Calculated properties

crystal & space group & theory & remark & result \\
\hline
tetragonal AlCuAg & No. 107 & MACE-MPA-0 (machine-learned potential) & - & unit cell volume 88.35 Å³; number of atoms in the cell 6 \\
rock-salt CsBr & No. 225 & DFT-r2SCAN & - & unit-cell volume 391.9 Å³; number of formula units Z 4; volume per atom 48.99 Å³ \\
MoP & Cmcm & AM05 & - & volume of the conventional unit cell (Z = 4) 108.6 Å³ \\
DyFe2Al & P-3m1 & DFT-r2SCAN & - & cell volume V (24 atoms) 400.3 Å³ \\
monoclinic RhCo & No. 12 & MACE-MPA-0 (machine-learned potential) & - & cell volume 103.0 Å³; number of formula units Z 4; volume per atom 12.87 Å³ \\
brookite (TiO2) & - & PET-OMat-S+D3(BJ) (machine-learned potential) & - & volume of the conventional unit cell (Z = 8) 259.8 Å³ \\
cubic CoNaK2H6 & No. 225 & DFT-r2SCAN & - & conventional cell volume (40 atoms) 480.0 Å³ \\
t-HfO2 & - & DFT-r2SCAN & - & unit cell volume (Z = 2) 66.35 Å³ \\
ZrBi2Sb & Cmc21 & AM05 & - & cell volume 426.6 Å³; number of atoms in the cell 16 \\
monoclinic Fe2Ni2BaN4 & No. 6 & DFT-r2SCAN & - & volume of the unit cell (Z = 8) 926.6 Å³ \\
Sc2OsPd & Fm-3m & DFT-r2SCAN & - & unit-cell volume 271.0 Å³; number of formula units Z 4 \\
Pb3Sn3S2Se4 & P-3m1 & DFT-PBEsol & - & unit cell volume (12 atoms) 315.4 Å³ \\
monoclinic V2Cd3O8 & No. 12 & r2SCAN+U & - & cell volume 343.5 Å³; number of formula units Z 2 \\
orthorhombic Si7C & No. 38 & GFN1-xTB (tight binding) & - & cell volume (Z = 2) 305.2 Å³; volume per atom 19.07 Å³ \\
tetragonal Sr2H4F13P & No. 91 & DFT-r2SCAN & - & cell volume V 973.6 Å³; number of formula units Z 4 \\
Co2Cu2InGa & P-6m2 & DFT-PBE & - & cell volume 81.55 Å³; number of formula units Z 1; volume per atom 13.59 Å³ \\
MgCu2-type Al2Sr & No. 227 & DFT-r2SCAN & - & volume of the unit cell (24 atoms) 563.2 Å³ \\
rhombohedral YLaS2 & No. 166 & r2SCAN+rVV10 & - & unit cell volume (hexagonal axes) 275.7 Å³; number of formula units Z 3 \\
tetragonal MgLa2Sb4 & No. 129 & DFT-r2SCAN & - & cell volume V 415.0 Å³; number of atoms in the cell 14; volume per atom 29.64 Å³ \\
monoclinic Ga2InP2Sb & No. 8 & DFT-PBEsol & - & unit cell volume (24 atoms) 590.0 Å³ \\
rhombohedral MoVF6 & No. 148 & PET-OMat-S (machine-learned potential) & - & cell volume (hexagonal axes) 352.8 Å³; number of formula units Z 3 \\
tetragonal ZnBa3As2O & No. 123 & DFT-r2SCAN & - & cell volume 233.0 Å³; number of formula units Z 1; volume per atom 33.28 Å³ \\
tetragonal Pd15La4K & No. 123 & DFT-r2SCAN & - & cell volume 738.8 Å³; number of formula units Z 2; volume per atom 18.47 Å³ \\
SrCdWMoO8 & I-4 & DFT-r2SCAN & - & volume of the conventional unit cell (24 atoms) 323.9 Å³ \\
MnIrZn4 & Immm & HSE12 & not the ground state & unit cell volume 170.3 Å³; number of formula units Z 2 \\
orthorhombic Ni6MoNb & No. 25 & DFT-r2SCAN & - & volume of the unit cell (8 atoms) 94.24 Å³ \\
spinel CdCr2Se4 & Fd-3m & SCAN & - & unit cell volume 1251 Å³; number of atoms in the cell 56 \\
tetragonal HgZnTe2 & No. 115 & Stillinger-Weber (force field) & - & cell volume 123.7 Å³; number of formula units Z 1 \\
cubic Al4CdMnO8 & No. 216 & DFT (LDA) & - & unit cell volume 556.3 Å³; number of formula units Z 4; volume per atom 9.934 Å³ \\
orthorhombic Pt2Nb & No. 71 & DFT-HSE06 & - & unit cell volume 93.80 Å³; number of atoms in the cell 6; volume per atom 15.63 Å³ \\
La12Fe6Sn & Im-3 & DFT-r2SCAN & - & volume of the unit cell (Z = 2) 1099 Å³; volume per atom 28.91 Å³ \\
trigonal HfSSe & No. 156 & PET-MAD-S 1.6+D3(BJ) (machine-learned potential) & - & cell volume V (Z = 1) 70.92 Å³ \\